Simulation summary

With r²SCAN, we obtain for KCuNiSe₃ [P2₁/m] a cell volume of 266.5 Å³, a number of atoms in the cell of 12 and a volume per atom of 22.21 Å³. Calculations on Hf2TiSe4Te2 [C2/m] with r2SCAN+D3(BJ) yield a volume of the conventional unit cell of 471.3 Å³ and a number of atoms in the cell of 18. Calculations on Li₂AgSb [F4̄3m] with GGA-PBEsol yield a cell volume (16 atoms) of 280.3 Å³ and a volume per atom of 17.52 Å³. Calculations on BaAuMg₂Si [I4mm] with r²SCAN yield a volume of the conventional unit cell of 244.8 Å³, a number of atoms in the cell of 10 and a volume per atom of 24.48 Å³.